According to DFT (r2SCAN), MgCu4Bi [F-43m] has an average volume of magnesium atoms by Bader partitioning of 6.2 Å3, an average volume of copper atoms by Bader partitioning of 15.0 Å3 and an average volume of bismuth atoms by Bader partitioning of 25.6 Å3.

At the r²SCAN+rVV10 level, 1T-PtS2 shows a F_vib(50 K) of 47 meV atom⁻¹, a F_vib(100 K) of 44 meV atom⁻¹, a F_vib(200 K) of 32 meV atom⁻¹, a F_vib(298 K) of 10 meV atom⁻¹, a F_vib(600 K) of -96 meV atom⁻¹ and a F_vib(1000 K) of -295 meV atom⁻¹.